Task: estimate the r²SCAN result for Ir2Y2Ba3O12 (Pn-3m).
Answer: conventional cell volume (Z = 2) 572.3 Å³

Q: What does PET-OMat-S (machine-learned potential) give for Hf6GeAs2 (P-62m)?
A: The conventional cell volume is 174.7 Å³, the number of atoms in the cell is 9 and the volume per atom is 19.41 Å³.

Task: estimate the r2SCAN+D3(BJ) result for Sc2Sb2Se3S3 (Pm).
Answer: conventional cell volume 247.5 Å³ and number of formula units Z 1

Task: estimate the PBEsol result for FeNbO4 (iron(III) niobate) (Cmmm) (remark: not the ground state).
Answer: conventional cell volume 132.2 Å³ and number of formula units Z 2

Task: estimate the PBEsol result for ordered Ru2Ge0.5Si0.5 (P-6m2).
Answer: conventional cell volume 80.30 Å³, number of atoms in the cell 6 and volume per atom 13.38 Å³

Q: What does HSE06 give for BaBF5 (Pmn21)?
A: The conventional cell volume (Z = 2) is 195.1 Å³ and the volume per atom is 13.93 Å³.

Q: What does rMS-RPBEl give for AlSc4As3Se3 (Pmm2)?
A: The conventional cell volume (Z = 1) is 329.6 Å³.

Q: What does r²SCAN give for Li4MoPtSi2 (P-4m2)?
A: The conventional cell volume is 110.2 Å³ and the number of atoms in the cell is 8.

Task: estimate the PBE result for Na2(OH)I (Cmcm).
Answer: conventional cell volume 1284 Å³ and number of atoms in the cell 40

Task: estimate the PBEsol result for MoWGeSi3 (P4mm).
Answer: conventional cell volume 82.43 Å³, number of formula units Z 1 and volume per atom 13.74 Å³

Task: estimate the r²SCAN result for Cu6GeSi2S9 (Imm2).
Answer: conventional cell volume (36 atoms) 637.9 Å³

Task: estimate the PBE+U result for K14MnNiO9 (P3).
Answer: conventional cell volume 529.0 Å³ and number of atoms in the cell 25

Q: What does GFN1-xTB (tight binding) give for rock salt indium phosphide (Fm-3m)?
A: The conventional cell volume (Z = 4) is 160.7 Å³ and the volume per atom is 20.09 Å³.

Q: What does LAK give for zinc-blende BeSe (F-43m)?
A: The conventional cell volume is 140.7 Å³ and the number of formula units Z is 4.

Task: estimate the r²SCAN result for Pb4SnS2Se3 (R-3m).
Answer: conventional cell volume (hexagonal axes) 836.9 Å³ and number of formula units Z 3

Q: What does r²SCAN give for Au6Ag3Ge (P21/m)?
A: The conventional cell volume (20 atoms) is 350.2 Å³ and the volume per atom is 17.51 Å³.

Q: What does vdW-DF2 give for ordered Ta0.5Nb0.5Ni (Imma)?
A: The conventional cell volume (16 atoms) is 248.5 Å³ and the volume per atom is 15.53 Å³.

Task: estimate the r2SCAN+rVV10 result for MgAl2Ge2N4 (P-3m1).
Answer: conventional cell volume 109.8 Å³ and number of atoms in the cell 9

Task: estimate the r²SCAN result for ZnMgLa2S5 (Cmc21).
Answer: conventional cell volume 773.6 Å³ and number of atoms in the cell 36

Q: What does PBEsol give for hcp ruthenium?
A: The conventional cell volume (2 atoms) is 26.62 Å³.

Q: What does AM05 give for SnGe6Pb (P3m1)?
A: The conventional cell volume (Z = 1) is 213.9 Å³.

Q: What does r²SCAN give for B33 NiZr (Cmcm)?
A: The conventional cell volume is 132.3 Å³ and the number of atoms in the cell is 8.

Q: What does PET-OMat-S (machine-learned potential) give for AuAl2 (purple plague) (P-3m1)?
A: The conventional cell volume is 51.40 Å³ and the number of atoms in the cell is 3.

Q: What does r²SCAN give for RbZn2BO3Cl2 (R32)?
A: The conventional cell volume (hexagonal axes) is 586.2 Å³ and the number of atoms in the cell is 27.